r2SCAN+U gives NiVF₈ (C2/m) a conventional cell volume of 242.0 Å³ and a number of formula units Z of 2.